Computed values

AgMgFeF6 [P-31c] was studied in DFT-HSE06 (remark: the magnetic order is undecided), where its magnetic moment equals 0.00 μB/formula unit.

Within DFT-PBEsol, RuRhCo [#107] (remark: doubtful; another spin order may be lower) is found to have a net moment of 0.84 μB/formula unit.